First-principles data

We ran r2SCAN on orthorhombic Pd5RhSc6 (space group No. 65) and found that its intraband plasma frequency is 5.90 eV, its Fermi velocity v_F (rms) is 6.44 ×10⁵ m/s, its interconnect figure of merit ρλ is 9.36 ×10⁻¹⁶ Ω m², its ω_p,min is 5.76 eV, its maximum plasma energy ħω_p is 6.01 eV and its product of bulk resistivity and mean free path (ρ_0λ) along the optimal axis is 8.98 ×10⁻¹⁶ Ω m².
We ran r2SCAN on orthorhombic CrLaSe3 (space group No. 62) (T/K = 600) and found that its lattice contribution to the thermal conductivity parallel to a is 1.2 W/m·K, its κ_L,b is 2.4 W/m·K and its phonon thermal conductivity parallel to c is 1.2 W/m·K.
We ran PET-OMat-S (machine-learned potential) on monoclinic Mo5Ni2Ru3 (space group No. 8) (under 2.5 GPa) and found that its V/N is 14.1 Å³ per atom.
We ran r2SCAN on LaPtAu (space group Pmma) and found that its electronic DOS at the Fermi energy is 0.40 per eV per atom.
We ran r2SCAN+U+rVV10 on monoclinic I6MnRbV (space group No. 5) and found that its Weiss temperature is 16 K.
When an orthorhombic Ta13W3(001) slab (space group No. 38) is calculated with r2SCAN (remark: on the Ta3W side of (001), next to Ta), the r²SCAN barrier height E_b for dissociative chemisorption of gaseous CH4 is 0.495 eV, the r2SCAN dissociative adsorption energy of CH4 (adjacent fragments) is -1.54 eV and the transition-state (TS) energy for CH4 splitting at the r2SCAN level is 0.49 eV.
When tetragonal Fe2NdSi2 (space group No. 139) is calculated with r2SCAN, the ratio of absorption cross-section to particle volume for a small sphere suspended in water at wavelengths of 400 to 700 nm is 16 μm²/μm³ and the ratio of absorption cross-section to particle volume for a small sphere suspended in water at wavelengths of 700 to 1350 nm is 7.2 μm²/μm³.
We ran r2SCAN on rhombohedral Hf2RhV3 (space group No. 166) and found that its average net Bader charge per Hf atom is 1.20 e, its average net Bader charge per V atom is -0.04 e and its average net Bader charge per Rh atom is -2.30 e.